Task: estimate the DFT (r2SCAN) result for ScIn₃S₆ (space group #146).
Answer: minimum optical phonon frequency ω_min at the Γ point (imaginary modes negative) 71.78 cm-1, mean electronic dielectric constant ε∞ 7.749, long-wavelength index of refraction (isotropic average) 2.784 and birefringence (ne − no) -0.021

Q: What does HISS give for GaAl₃N₂Sb₂ (space group #35)?
A: The minimum optical phonon frequency ω_min at the Γ point (imaginary modes negative) is -96.45 cm-1.

Q: What does hybrid DFT (HSE06) give for RhCu₂Ga (space group #123) ([110] axis strained by +3%, remaining dimensions unchanged)?
A: The minimum optical phonon frequency ω_min at the Γ point (imaginary modes negative) is 136.0 cm-1.

Task: estimate the DFT (r2SCAN) result for TiPt₄Al (space group #65) ((001)-plane biaxial strain: +3%, cell clamped out of plane).
Answer: minimum optical phonon frequency ω_min at the Γ point (imaginary modes negative) 40.96 cm-1

Task: estimate the DFT (r2SCAN) result for GeSiO₃ (space group #13).
Answer: minimum optical phonon frequency ω_min at the Γ point (imaginary modes negative) 38.94 cm-1

Q: What does hybrid DFT (HSE06) give for NbAgSi₂ (space group #129)?
A: The minimum optical phonon frequency ω_min at the Γ point (imaginary modes negative) is 15.19 cm-1.

Task: estimate the SG4 result for NbPt (space group Pmma) (+1.8% shear strain between [010] and [001]).
Answer: minimum optical phonon frequency ω_min at the Γ point (imaginary modes negative) 92.53 cm-1

Task: estimate the DFT (r2SCAN) result for BaSe₂S (space group #9) (remark: doubtful: it relaxed to a cell whose proportions differ from the given one's by over 8%).
Answer: minimum optical phonon frequency ω_min at the Γ point (imaginary modes negative) 31.88 cm-1